{"formula": "CrIn₂ZnO₆", "sg": "P1", "xc": "r2SCAN+U", "unit-cell volume [Å³]": 112.6, "number of atoms in the cell": 10}
{"formula": "Ag₃ZnCa₆Ba₂", "sg": "I4mm", "xc": "hybrid DFT (HSE06)", "unit-cell volume (Z = 2) [Å³]": 834.8}
{"formula": "monoclinic benzene (C₆H₆)", "xc": "r2SCAN+D4", "unit-cell volume (Z = 2) [Å³]": 222.9, "volume per atom [Å³]": 9.287}
{"formula": "TiTaC", "sg": "Cmmm", "xc": "PET-OMat-S (machine-learned potential)", "unit-cell volume (12 atoms) [Å³]": 164.3}
{"formula": "NiMnSi", "sg": "P-62m", "xc": "DFT-PBE", "unit-cell volume (Z = 3) [Å³]": 108.8}
{"formula": "IrSeF", "sg": "P3m1", "xc": "r2SCAN+D3(BJ)", "unit-cell volume [Å³]": 49.65, "number of formula units Z": 1, "volume per atom [Å³]": 16.55}
{"formula": "Sr2CaAu", "sg": "Pnma", "xc": "DFT (r2SCAN)", "unit-cell volume [Å³]": 615.4, "number of atoms in the cell": 16}
{"formula": "CoMn₆Nb₄Si", "sg": "P-3m1", "xc": "DFT-PBEsol", "unit-cell volume [Å³]": 152.4, "number of formula units Z": 1}
{"formula": "Zn₃Pd₄Y₂", "sg": "Cmce", "xc": "DFT (r2SCAN)", "unit-cell volume (Z = 4) [Å³]": 631.4, "volume per atom [Å³]": 17.54}
{"formula": "Ni₂Pt₃Fe", "sg": "Cmmm", "xc": "DFT-PBEsol", "unit-cell volume (12 atoms) [Å³]": 156.7}
{"formula": "cubic TaKO₃", "xc": "SCAN+rVV10", "unit-cell volume (Z = 1) [Å³]": 62.97}
{"formula": "Cu₂TaTi₃", "sg": "P4/mmm", "xc": "hybrid DFT (HSE06)", "remark": "doubtful: this method may have relaxed the cell to another structure than the given one", "unit-cell volume (6 atoms) [Å³]": 93.66}
{"formula": "AlGaY₂N₄", "sg": "Pmm2", "xc": "DFT-PBE", "unit-cell volume [Å³]": 110.9, "number of formula units Z": 1}
{"formula": "Cu4In3AlSe8", "sg": "P1", "xc": "DFT (r2SCAN)", "unit-cell volume [Å³]": 380.6, "number of atoms in the cell": 16}
{"formula": "Ba5Sb3Cl", "sg": "P63/mcm", "xc": "r2SCAN+rVV10", "unit-cell volume [Å³]": 682.4, "number of formula units Z": 2}
{"formula": "Ni₂Au₃Ba", "sg": "P6/mmm", "xc": "DFT (r2SCAN)", "unit-cell volume (Z = 1) [Å³]": 114.5}
{"formula": "Cu₂GeSeTe₂", "sg": "Cmc2₁", "xc": "PET-OMat-S (machine-learned potential)", "unit-cell volume (24 atoms) [Å³]": 618.7}
{"formula": "β-Sn", "sg": "I4₁/amd", "xc": "LDA+SOC", "unit-cell volume (4 atoms) [Å³]": 104.6, "volume per atom [Å³]": 26.15}
{"formula": "GeMoF₆", "sg": "R-3", "xc": "DFT-PBEsol", "unit-cell volume (hexagonal axes, 24 atoms) [Å³]": 381.5}
{"formula": "AlV₂", "sg": "Cmcm", "xc": "DFT (r2SCAN)", "unit-cell volume (12 atoms) [Å³]": 166.0}
{"formula": "Y₂O₂Se", "sg": "P-3m1", "xc": "DFT-PBE", "unit-cell volume [Å³]": 87.77, "number of formula units Z": 1}
{"formula": "TaFe₂HgO₆", "sg": "P-1", "xc": "r2SCAN+U", "unit-cell volume [Å³]": 337.4, "number of formula units Z": 2, "volume per atom [Å³]": 16.87}
{"formula": "Zn₃Mg₃S₂Te₄", "sg": "P3m1", "xc": "DFT-PBEsol", "unit-cell volume (12 atoms) [Å³]": 325.0}
{"formula": "theta-Ga₂Cu", "sg": "P4/mmm", "xc": "DFT-PBEsol", "unit-cell volume [Å³]": 45.15, "number of formula units Z": 1, "volume per atom [Å³]": 15.05}